DFT results

crystal; symmetry; method; unit cell volume [Å³]; number of atoms in the cell
orthorhombic MgScInAl; Pmmm; PBEsol; 79.12; 4